With r2SCAN+rVV10, we obtain for C14H6CrO6S (space group P-1) a quadrupole coupling size (S) of 26.3 MHz and a highest NQR line (S) of 13.8 MHz. Calculations on intermetallic Pd5In (space group C2/m, #12) with optB86b-vdW yield a density of states within about 0.2 eV of the Fermi level of 0.889 states/eV per atom. Calculations on intermetallic NiZnGaAl (space group F-43m, #216) with PBEsol yield a formation energy of -0.09 eV per atom. Calculations on L12 HfRh3 with HSEsol yield a Debye temperature of 444 K. Experiment gives it a Debye temperature of 400 K (Cu3Au type, calorimetric, annealed 3 h at 1700 °C, low-temperature specific heat). With r2SCAN+U, we obtain for Cr3Mo2O12 (space group Cm) a calculated band gap of 0.15 eV. Calculations on intermetallic Ca2Rh2Sn (space group Immm, #71) with r2SCAN yield a bulk modulus of 80 GPa. With r2SCAN, we obtain for KHf2Zr4As3Te6 (space group Cm, #8) a plasma frequency along a of 3.81 eV, a plasma frequency along b of 3.75 eV, a plasma frequency along c of 0.73 eV and a ratio of the middle to the lowest plasma frequency of 12.5. Calculations on C15H15N5O2 (space group P-1, #2) with r2SCAN+rVV10 yield an energy above hull of 344 meV/atom, a cohesive energy of 4.87 eV/atom and a density of 1.45 g/cm³. With r2SCAN, we obtain for Hg2P2O7·2H2O (space group P-1, #2) an energy above hull of 5 meV/atom, a cohesive energy of 3.97 eV/atom, a density of 5.34 g/cm³ and a formation energy with spin-orbit coupling of -1.463 eV/atom. With r2SCAN+rVV10, we obtain for Fr2ThSe3 (space group C2/m) a field gradient Vzz (Th) of -1.99 ×10²¹ V/m², a field gradient's asymmetry (Th) of 0.82, a quadrupole coupling size (Th) of 150 MHz and a highest NQR line (Th) of 40.9 MHz. Calculations on Sr2Eu2P2O (space group I4/mmm, #139) with r2SCAN+rVV10 yield a net magnetic moment of 2.00 μB per atom. With r2SCAN, we obtain for intermetallic MgPdIn (space group I4mm, #107) a nearest neighbours (Mg–Pd) of 2.77 Å and a nearest neighbours (Pd–In) of 2.86 Å. Calculations on C2ClNO (space group P-1, #2) with HSE06+D3 yield a longest distance from C to its first shell of neighbours of 1.193 Å. Calculations on Ti4C2GeZn (space group P-6m2) with BEEF-vdW yield a volume of 13.7 Å³ per atom. With r2SCAN+U, we obtain for the magnesium vanadium oxide Mg3VO4 (space group P2/c, #13) a net magnetic moment of 0.00 μB per atom. Calculations on ZnCd3SSe2Te (space group Cm, #8) with Stillinger-Weber (force field) yield a lowest optical phonon at the zone centre (negative if imaginary) of 66.40 cm⁻¹. With PBEsol, we obtain for intermetallic TaPd (space group P4/nmm, #129) a volume of 16.1 Å³ per atom. Calculations on intermetallic Hf2Ir3In2 (space group R-3m, #166) with r2SCAN yield a unscreened plasma energy of free electrons of 3.73 eV, a least unscreened plasma energy over polarisations of 3.58 eV, a lowest plasmon of 13.15 eV, a sunlight absorbed by an opaque piece of 51 %, a daylight through a 10 nm film of 28 % and a width of hyperbolic range of 0.00 eV. With r2SCAN+rVV10, we obtain for amorphous Sn-Al-O (cation ratio Sn:Al = 63:37) (remark: a learned potential made the glass) a density of 5.582 g/cm³, a Young's modulus of 137.012 GPa, a mean coordination of the cations of 5.447, a mean bond length of 1.987 Å and a formation energy of -2.216 eV/atom. Calculations on Pb(IO3)2 (space group P21/c, #14) with r2SCAN yield a mean Bader charge (Pb) of 1.56 e, a mean Bader charge (I) of 2.67 e and a mean Bader charge (O) of -1.15 e. Calculations on La5PAs4 (space group Immm, #71) with PBEsol yield a formation energy of -1.54 eV per atom. With r2SCAN, we obtain for Hg2GeSiAs4 (space group I-4) (+2% uniaxial strain along [001]) a lowest optical phonon at the zone centre (negative if imaginary) of 27.04 cm⁻¹. With r2SCAN, we obtain for the strontium gold nitride Sr4Au2N (space group I4/mmm, #139) a daylight through a 10 nm film of 57 %, a width of hyperbolic range of 0.00 eV and a mean interband ε2 from 800 to 2500 nm of 18. Calculations on AlGeSe (space group R-3m, #166) with r2SCAN+rVV10 yield a mean Bader basin volume (Al) of 7.8 Å³, a mean Bader basin volume (Ge) of 25.9 Å³ and a mean Bader basin volume (Se) of 38.9 Å³.